{"formula": "LaPt5Sb", "sg": "R-3", "xc": "r2SCAN meta-GGA", "real permittivity ε′ at 633 nm": 2.0, "optical dielectric constant (imaginary part, 633 nm)": 28}